First-principles data

[PET-OMAD-S (machine-learned potential)] trigonal WMoN2 [P-3m1]: unit cell volume = 118.6 Å³, number of formula units Z = 3, volume per atom = 9.886 Å³
[HSE06] orthorhombic NbTaWMo [Pmmm]: unit cell volume = 66.33 Å³, number of formula units Z = 1
[BEEF-vdW] Sc2AlN3 [Immm]: conventional cell volume = 127.4 Å³, number of formula units Z = 2
[r2SCAN+rVV10] tetragonal Cs5AuSe2 [I4/mcm]: volume of the unit cell = 1291 Å³, number of atoms in the cell = 32
[r2SCAN+rVV10] cubic lanthanum cerate (La2Ce2O7) [Fd-3m]: volume of the conventional unit cell (88 atoms) = 1387 Å³, volume per atom = 15.76 Å³
[PBEsol] rhombohedral RuPd3GeSi3 [R3]: cell volume (hexagonal axes, 24 atoms) = 330.8 Å³
[PBE] rhombohedral Li3RuNi3O8 [R-3m]: cell volume V (hexagonal axes) = 433.3 Å³, number of atoms in the cell = 45
[r2SCAN] tetragonal AcPt2Si2 [P4/nmm]: cell volume = 192.1 Å³, number of formula units Z = 2, volume per atom = 19.21 Å³
[HSE06] orthorhombic Cs2MgSn [Cmcm]: unit cell volume (16 atoms) = 773.9 Å³
[r2SCAN] Ti7Rh10Ga3 [C2/m]: conventional cell volume = 580.8 Å³, number of atoms in the cell = 40
[r2SCAN] hexagonal HfFe3B2 [P6/mmm]: unit-cell volume (6 atoms) = 63.36 Å³
[HSEsol] monoclinic Mg2TaN3 [C2/c]: cell volume V (Z = 4) = 242.4 Å³
[r2SCAN] cubic Tl2AgScF6 [Fm-3m]: volume of the conventional unit cell = 682.0 Å³, number of formula units Z = 4
[LDA] ferroelectric lithium tantalate [R3c]: unit cell volume (hexagonal axes) = 304.7 Å³, number of atoms in the cell = 30
[PET-MAD-S 1.6 (machine-learned potential)] tetragonal CaMgNiGa2 [P4/mmm]: cell volume V = 99.14 Å³, number of formula units Z = 1
[SevenNet-l3i5 (machine-learned potential)] orthorhombic Ba3Ti2SnO9 [Amm2]: unit cell volume (Z = 2) = 410.2 Å³
[OFR2] HfTiMnCo [P4mm]: volume of the conventional unit cell (Z = 1) = 55.58 Å³
[r2SCAN] rhombohedral KBaTiNbO6 [R3m]: cell volume V (hexagonal axes) = 780.0 Å³, number of atoms in the cell = 60
[PBEsol] trigonal RbK5P2 [P3m1]: unit-cell volume = 279.9 Å³, number of formula units Z = 1, volume per atom = 34.98 Å³
[PBEsol] trigonal NaLiCuF6 [P312]: cell volume (9 atoms) = 108.8 Å³
[r2SCAN] trigonal Zr3C2Bi2 [P-3m1]: cell volume = 145.2 Å³, number of formula units Z = 1
[MACE-MPA-0 (machine-learned potential)] orthorhombic Sc2AlSb [Cmcm]: cell volume V (16 atoms) = 380.2 Å³
[PET-MAD-S 1.6 (machine-learned potential)] Ca3AuN [Pm-3m]: volume of the conventional unit cell (Z = 1) = 110.8 Å³
[r2SCAN] Li4PtSiO6 [C2]: unit-cell volume (24 atoms) = 202.1 Å³, volume per atom = 8.420 Å³